Calculated properties

LDA run on Ti2NbCoIr2Al6 in Amm2 (remark: doubtful: it includes the strain energy of another functional's geometry) finished: E_mix (ref. Ti3CoIr2Al6 and Nb3CoIr2Al6, both Cmmm) = -12.81 meV per atom